triclinic C₂₀H₂₈Br₂N₈ [P1̄, No. 2] / r2SCAN+rVV10 shifted to the HSE06 gap / n(589 nm) at 41° from the a axis: 1.60 / refractive index at 589 nm for light polarized at 25° to b: 1.81 / n(589 nm) at 49° from the a axis: 2.00
rhombohedral YOF(0001) on a cubic Si(100) substrate, coincidence cell 3 / r2SCAN+rVV10 / d_min (film–substrate): 1.74 Å / interface dipole potential step ΔV: -1.71 eV
Sr2SiO4 [Fddd], (001) surface, ending in 2 O over Sr2Si, from the bulk band edges / r2SCAN / surface electron affinity: 1.71 eV
Pt2Se3Te [P3m1], -2% uniaxial strain along [1-100] / r2SCAN+D3(BJ) / N(E) within ~0.2 eV of E_F: 0.242 states/eV per atom / energy relative to the unstrained structure: 3.151 meV per atom / uniaxial stress (+ tensile, − compressive): -2.290 GPa
C20H22Br2N2O2 [P-1] / r2SCAN+rVV10 / E_above_hull: 168 meV per atom / crystal binding energy relative to isolated atoms: 4.85 eV atom⁻¹ / crystallographic density D_x: 1.72 g cm⁻³
Tl(NO3)3·3H2O [R-3] / r2SCAN+rVV10 / 6s orbital population per Tl atom (occupied states): 0.8 / Tl 6s-band center vs. VBM (occupied states): -6.08 eV / 6p orbital population per Tl atom (occupied states): 0.8 / Tl 6p-band center vs. VBM (occupied states): -5.01 eV / 2p orbital population per N atom (occupied states): 1.8 / N 2p-band center vs. VBM (occupied states): -7.44 eV
tetragonal EuNi₂Si₂ [I4/mmm, No. 139] / PBEsol / intrinsic resistivity at 300 K: 22.0 micro-ohm cm
film of cubic GaP(100) on monoclinic BiO₂(100) / r2SCAN+rVV10 with HSE06 band edges / VBM of the film relative to the substrate: 0.37 eV / CBM of the film relative to the substrate: 0.27 eV
hexagonal Ba₄Nb₂O₉ [P6₃/m, No. 176], point defect La(Ba), 2b (0, 0, 0) / r2SCAN with HSE06 band edges / zero-phonon energy for hole capture at a centre of charge -3: 4.22 eV / reorganisation energy λ for hole capture by a centre of charge -3: 0.52 eV / mean energy of the phonons coupled to hole capture by a centre of charge -3: 50 meV / luminescence band maximum for radiative capture of a hole by the defect with charge -3: 3.70 eV
trigonal SrBa₂Te₃ [P3̄m1, No. 164], in the SrPb₂Te₃ lattice / LDA (VWN) / direction-averaged hole mass m_h (harmonic mean): 0.319 m₀
rhombohedral AgRhSe₂ [R3̄m, No. 166] / PBEsol / single-crystal elastic constant C13: 75.82 GPa / single-crystal elastic constant C33: 102.5 GPa / single-crystal elastic constant C44: 7.54 GPa / ν_VRH: 0.442 / isotropic aggregate V_P: 3.524 km/s / S-wave velocity of the polycrystalline material: 1.134 km/s
orthorhombic BaAuSF [Cmme, No. 67], point defect S(F) / HSE06 (remark: further charges may be stable) / E(0/-) - E_VBM: 0.05 eV / E_CBM - E(0/-): 2.31 eV
Ca2Pd3Ga4Al [P-4m2] / r2SCAN / ħω_p (intraband, unscreened): 5.27 eV / minimum unscreened plasma energy over polarizations: 3.34 eV / lowest plasmon energy: 13.24 eV / −Re(ε)/Im(ε) at a wavelength of 633 nm: 1.5 / fraction of incident sunlight absorbed by an opaque specimen: 27 % / visible transmittance T_vis at a film thickness of 10 nm: 44 %
cubic Lu₃Cu₃Sb₄ [I4̄3d, No. 220] / r2SCAN+rVV10 / net magnetization: 0.00 μB per atom
trigonal SrBiAsO₆ [P312, No. 149] / PET-OMAD-S (machine-learned potential) / lowest ω_opt(Γ) (< 0 if imaginary): 108.7 cm^-1
orthorhombic Zr₂Co₅B₄ [Fmmm, No. 69] / r2SCAN / plasma frequency: 3.18 eV / root-mean-square Fermi velocity: 3.12 ×10⁵ m/s / λ × ρ_0: 16.7 ×10⁻¹⁶ Ω m² / minimum plasma energy ħω_p: 2.91 eV / largest intraband plasma frequency: 3.43 eV / resistivity–mean free path product along the best axis: 15.5 ×10⁻¹⁶ Ω m²